Q: What does r²SCAN+D3(BJ) give for C$_{10}$H$_{8}$Br$_{2}$Cl$_{2}$N$_{2}$Pd [P$\bar{1}$]?
A: The cell volume V (Z = 1) is 343.0 Å³ and the volume per atom is 13.72 Å³.

Q: What does optB88-vdW give for Pt2SSe3 [Pm] (remark: doubtful: it relaxed to a cell whose proportions differ from the given one's by over 8%)?
A: The cell volume V is 127.8 Å³, the number of formula units Z is 1 and the volume per atom is 21.30 Å³.

Q: What does DFT (PBEsol) give for niobium arsenide (NbAs) [I4$_{1}$md]?
A: The cell volume V (Z = 4) is 137.0 Å³.

Q: What does r2SCAN meta-GGA give for SrMgTiO$_{4}$ [P4/nbm]?
A: The cell volume V (Z = 2) is 219.1 Å³.

Task: estimate the r2SCAN meta-GGA result for La3ThPO5 [P3m1].
Answer: cell volume V 180.1 Å³ and number of atoms in the cell 10

Task: estimate the DFT (PBEsol) result for NiCu$_{2}$Zn [P4/mmm].
Answer: cell volume V (4 atoms) 45.85 Å³ and volume per atom 11.46 Å³

Task: estimate the DFT-LDA result for SrZrSO$_{6}$ [P312].
Answer: cell volume V (Z = 1) 113.4 Å³

Q: What does HSE06 hybrid DFT give for LaHg$_{3}$Al [I4mm]?
A: The cell volume V (Z = 2) is 241.7 Å³.

Q: What does PBEsol+SOC give for HfO2 [Pmn21]?
A: The cell volume V (6 atoms) is 65.47 Å³.

Task: estimate the PET-OMat-S (machine-learned potential) result for Mg2HgZnSe4 [I-4].
Answer: cell volume V 431.4 Å³ and number of formula units Z 2

Q: What does optB88-vdW give for In8P3As4Sb [Pm]?
A: The cell volume V is 473.6 Å³ and the number of formula units Z is 1.

Task: estimate the HSE06 hybrid DFT result for NaAg2AlF6 [R-3].
Answer: cell volume V (hexagonal axes) 386.6 Å³, number of formula units Z 3 and volume per atom 12.89 Å³

Q: What does PET-MAD-S 1.6+D3(BJ) (machine-learned potential) give for tetragonal STO [I4/mcm]?
A: The cell volume V (20 atoms) is 235.8 Å³ and the volume per atom is 11.79 Å³.

Task: estimate the r²SCAN+rVV10 result for MnCrTe$_{3}$ [R$\bar{3}$].
Answer: cell volume V (hexagonal axes, 30 atoms) 772.5 Å³

Task: estimate the HSE06 hybrid DFT result for Li2MnSiO4 [Pmn21].
Answer: cell volume V 167.8 Å³ and number of atoms in the cell 16

Task: estimate the DFT-LDA result for h-boron nitride [P6$_{3}$/mmc].
Answer: cell volume V (4 atoms) 34.81 Å³ and volume per atom 8.702 Å³